Computed values

Formula  Symmetry  Functional  Result
KPtPaTe3  Cmcm  r²SCAN+rVV10  band centre from the valence band top (filled shells, Pa 5f) -1.39 eV; electrons per atom (filled shells, Te 5s) 1.7; band centre from the valence band top (filled shells, Te 5s) -11.48 eV; electrons per atom (filled shells, Te 5p) 4.3; band centre from the valence band top (filled shells, Te 5p) -3.12 eV
RbLiU2Se5  I4/mcm  r²SCAN+rVV10  band centre from the valence band top (filled shells, Se 4p) -2.55 eV
Sn4PoSe3  Pm  r²SCAN+rVV10  band centre from the valence band top (filled shells, Se 4p) -3.19 eV
Ag2PuBr6  P21/c  r²SCAN+rVV10  band centre from the valence band top (filled shells, Br 4p) -2.58 eV
TlMoBr6  P-1  r²SCAN+U+rVV10  band centre from the valence band top (filled shells, Br 4p) -1.92 eV
Cs2NaAcI6  Fm-3m  r²SCAN+rVV10  band centre from the valence band top (filled shells, I 5p) -1.00 eV
Ba2GaSe4  P21/c  r²SCAN+rVV10  band centre from the valence band top (filled shells, Se 4p) -1.84 eV
SrCeAs2  P63/mmc  r²SCAN+rVV10  band centre from the valence band top (filled shells, As 4p) -1.29 eV
K2LiNp3S8  P1  r²SCAN+rVV10  band centre from the valence band top (filled shells, S 3p) -2.01 eV
GaAlP2S8  P222  r²SCAN+rVV10  band centre from the valence band top (filled shells, S 3p) -2.53 eV
Bi2ZnS4  Fd-3m  r²SCAN+rVV10  band centre from the valence band top (filled shells, S 3p) -2.32 eV
Cs3GaSe3  P21/c  r²SCAN+rVV10  band centre from the valence band top (filled shells, Se 4p) -1.01 eV